Computed values

compound	space group	theory	magnetic moment [μB/formula unit]
Al5 P1 Sr3	Imm2	r²SCAN	0.00
Ta2Fe3GaAs	R3m	r²SCAN	0.00